DFT results

crystal	space group	system	functional	remark	result
tetragonal LaOF(101) grown on zircon-type CaCrO$_4$(100)	-	-	r²SCAN+rVV10 with HSE06 band edges	-	valence offset (film less substrate) 1.50 eV; conduction offset (film less substrate) 4.33 eV
AgScGe	P$\bar{6}$2m	-	r2SCAN	-	resistivity times mean free path along worst axis 161 ×10⁻¹⁶ Ω m²
Heusler SnTiCo$_2$	Fm$\bar{3}$m	-	r2SCAN	-	states at the Fermi level 0.21 per eV per atom
CdGe$_2$O$_5$	P$\bar{1}$	-	r2SCAN	-	static dielectric constant 12.9
C$_6$H$_{14}$O$_2$S$_2$	P$\bar{1}$	-	r²SCAN+rVV10	-	quadrupole coupling size (S) 31.1 MHz; highest NQR line (S) 15.8 MHz
Hg2Ge2As3P	C2	at 300 K	r²SCAN+rVV10	metallic, and in good metals electrons carry most of the heat; the lattice part leaves out scattering by electrons, so may be too high	lattice thermal conductivity 1.3 W/(m K); isotopically pure lattice thermal conductivity 1.3 W/(m K); lattice thermal conductivity in 100 nm grains 0.87 W/(m K); lattice thermal diffusivity 0.80 mm²/s; isochoric heat capacity 1.60 MJ/(m³ K); heat capacity weighted anharmonic linewidth percent of frequency 2.3
β-MgSO$_4$(110) surface	-	top layer O, then O	r2SCAN	-	surface energy 0.64 J/m²
UOSeBr	R3m	-	r²SCAN+rVV10	-	effective density of valence states at 300 K 3e+20 per cm³; distance to the next valence band of its spin 0.23 eV; distance to the valence top of the other spin 0.16 eV
AlGaCu$_2$	C2/m	-	r2SCAN	-	lowest optical phonon at the zone centre (negative if imaginary) 106.8 cm⁻¹
Cu$_8$Rh(301) surface	I4/mmm	-	PBEsol	-	surface energy 1.72 J/m²
MoV$_2$CsO$_8$	P$\bar{1}$	-	r²SCAN+U shifted to the HSE06 gap	-	refractive index at 589 nm (at 54° from a) 1.98; refractive index at 589 nm (at 13° from c) 2.28; refractive index at 589 nm (at 26° from b) 2.30
Ti2Nb4C3As3	C2/c	-	r2SCAN	-	states at the Fermi level per eV per atom of its element (Ti 3d) 0.43; states at the Fermi level per eV per atom of its element (Nb 4d) 0.39; states at the Fermi level per eV per atom of its element (C 2p) 0.053; states at the Fermi level per eV per atom of its element (As 4s) 0.011; states at the Fermi level per eV per atom of its element (As 4p) 0.085